Calculated properties

[r2SCAN+rVV10 shifted to the HSE06 gap] GeSe4Tl2Zn [I-42m]: calculated absorption onset relative to the band gap = 1.10 eV, direct absorption edge (α = 10 μm⁻¹) = 2.35 eV, α_direct at λ = 589 nm = 1.9 per μm, η_max of an ideal 0.5 μm thick solar cell (direct transitions only) = 9.7 %
[r2SCAN with HSE06 band edges] zinc beryllium selenide (Zn3BeSe4) [P-43m], missing Be atom (v_Be): 300 K emission peak width (FWHM) for capture of a CBM electron by the -1 charge state = 0.35 eV